r2SCAN+U gives rhombohedral CoF₆Zn₂ in R3 a unit cell volume (hexagonal axes) of 333.7 Å³ and a number of formula units Z of 3.

r2SCAN gives ε-TiH2 in I4/mmm a unit cell volume of 42.62 Å³, a number of atoms in the cell of 6 and a volume per atom of 7.104 Å³.

PET-OMAD-S (machine-learned potential) gives In3GaAl2N6 in P3m1 a unit cell volume of 157.1 Å³, a number of formula units Z of 1 and a volume per atom of 13.10 Å³.

SevenNet-0 (machine-learned potential) predicts that tetragonal Bi₂In₄SbSe in I4̄2m has a cell volume V of 602.0 Å³ and a number of atoms in the cell of 16.